Within r²SCAN, monoclinic Mn2Hf2Si2C (No. 12) is found to have a principal component of the electric field gradient at the hafnium site of -5.25 ×10²¹ V/m², a Hf-site field-gradient asymmetry parameter of 0.88, a magnitude of CQ(Hf) of 428 MHz, a highest-frequency Hf NQR line of 84.1 MHz, a principal component of the electric field gradient at the manganese site of -3.58 ×10²¹ V/m² and a Mn-site field-gradient asymmetry parameter of 0.78.
β-LaB5O9 was studied in r²SCAN, where its elastic constant C46 equals 14.2 GPa.
SbSeS5 (P1) was studied in r2SCAN+rVV10, where its cell volume per atom equals 28 Å³ per atom.
Within optB86b-vdW, rhombohedral SbAlSe3 (No. 160) is found to have a compression modulus of 37 GPa.
A (130)-oriented surface of orthorhombic Be2RuNi2Zr (No. 65) (no spin) was studied in r²SCAN, where its γ_surf equals 2.4 J m⁻².
Li2Se (Fdd2) was studied in RS-DDH, where its theoretical bandgap equals 4.3 eV.
Within r²SCAN, tetragonal MnNbTa2 (No. 123) is found to have an interband imaginary permittivity ε″ at 3 eV of 22 and an interband imaginary permittivity ε″ at 5 eV of 14.
hexagonal β-CuCNS (+3.38% shear strain between [0001] and [11-20]) was studied in HSE06+BSE, where its 589 nm refractive index with excitonic contributions included equals 2.319.
rhombohedral W3Ta (No. 166) was studied in r²SCAN (remark: metallic, and in good metals electrons carry most of the heat), where its bulk modulus divided by modulus of rigidity equals 2.23, its longitudinal wave speed cL equals 5.00 km/s, its sound velocity vT (shear mode) equals 2.65 km/s, its Debye-averaged speed of sound equals 2.96 km/s, its Debye temperature θD equals 347 K and its glass limit of κ_lat equals 0.89 W/(m·K).
orthorhombic CdCs2Te2 (No. 72) was studied in r2SCAN+rVV10, where its theoretical smallest direct gap equals 2.49 eV and its theoretical band gap including spin-orbit coupling equals 2.25 eV.
La6InSb (P4/mmm) was studied in r²SCAN, where its compression modulus equals 42 GPa.
orthorhombic Pd5Ti (No. 65) was studied in r²SCAN, where its compression modulus equals 188 GPa.
Within r²SCAN, tetragonal Fe2MgSc3 (No. 123) is found to have a compression modulus of 66 GPa.
Within r²SCAN, cubic Fe4TiZr (No. 216) is found to have a lightness in the CIE L*a*b* color space of 82, a colour parameter a* of -3, a CIELAB b* of 8 and a chroma (C*ab) of 8.
monoclinic Sn2TeS3 (No. 12) was studied in r2SCAN+rVV10, where its CB effective mass mn* within the layers equals 0.38 m_e, its conduction-band density-of-states effective mass equals 0.79 m_e, its conduction-band effective DOS at room temperature equals 1.8e+19 cm^-3, its E_CB2 − E_CB1 equals 0.02 eV, its mh* equals 0.64 m_e and its hole eff. mass (in-plane) equals 0.55 m_e.
Within HSE06, monoclinic HgAg2SiS3Te (No. 8) is found to have a theoretical bandgap of 1.1 eV.
Within r²SCAN, monoclinic BiNi2SrSb (No. 11) is found to have a formation enthalpy of -0.5 eV per atom.
Within r²SCAN, tetragonal Zn2PtIr (No. 123) is found to have a lightness in the CIE L*a*b* color space of 80, a colour parameter a* of -2, a CIELAB b* of 6 and a chroma (C*ab) of 6.
Within r2SCAN+U, triclinic Mo2Mg6O9 (No. 2) is found to have a net magnetic moment μ of 0.0 μB/atom.
Within B1WC, trigonal HgMg5S4Se2 (No. 156) (-3% biaxial strain in the (11-20) plane) is found to have a theoretical bandgap of 2.1 eV.
Within r²SCAN, triclinic LaBO3 (No. 2) is found to have an elastic constant C45 of 7.5 GPa, an elastic constant C46 of -0.7 GPa and an elastic constant C56 of -14.2 GPa.
Within MACE-MPA-0 (machine-learned potential), tetragonal In4CoMn3 (No. 123) is found to have a compression modulus of 77 GPa.
Within r²SCAN, tetragonal Sn4AuNi3Y2 (No. 115) is found to have a ρ_calc of 8.52 g/cc.
Within r2SCANh, monoclinic W8ZnMg15O40 (No. 8) is found to have a theoretical bandgap of 3.7 eV.
Within r²SCAN, Sc5Zn4Ga (P4/mmm) is found to have a formation enthalpy of -0.5 eV per atom.
Within r2SCAN+rVV10, a Sb (0001)/TiAl-terminated Ti3AlC (001) stack (remark: this method failed its lab check) is found to have an interfacial work of separation of 1.43 J m⁻² and a Young contact angle θY of 0 degrees.
Within r²SCAN, tetragonal Al2AuCu2PtSc2 (No. 115) is found to have a small-sphere absorption in water over the 400–700 nm range of 23 μm²/μm³ and a small-sphere absorption in water over the 700–1350 nm range of 4.7 μm²/μm³.
Within MACE-MPA-0+D3(BJ) (machine-learned potential), tetragonal SnGa2ZnN4 (No. 82) is found to have a formation enthalpy of -0.4 eV per atom.
Within r2SCAN+rVV10 and r2SCAN, tetragonal AlGaAg2Se4 (No. 82) is found to have a dimensionless Fröhlich coupling strength for electrons of 0.322, a binding energy of the electron polaron of 9.2 meV, an electron polaron effective mass of 0.14 m_e, a Fröhlich α (holes) of 0.661, a stabilisation energy of the hole polaron of 19 meV and an average energy of the polar longitudinal-optic modes of 28 meV.
the rhombohedral Ni3S2 (01-12)/1T'-MoTe2 (001) interface was studied in r2SCAN+rVV10, where its interfacial work of separation equals 0.86 J m⁻², its shortest nearest-neighbour distance across the interface equals 2.45 Å and its work function of Ni3S2 minus that of MoTe2 equals 0.16 eV.
tetragonal Zn5AgPd4 (No. 123) was studied in r²SCAN, where its shear modulus G equals 45.9 GPa, its E-modulus equals 124 GPa, its lateral contraction ratio ν equals 0.36, its ρ_calc equals 10 g/cc, its bulk modulus equals 143 GPa and its universal anisotropy index A^U equals 2.4.
orthorhombic Ga2CoTi (No. 63) was studied in r²SCAN, where its maximum ρλ over the transport axes equals 22.3 ×10⁻¹⁶ Ω m².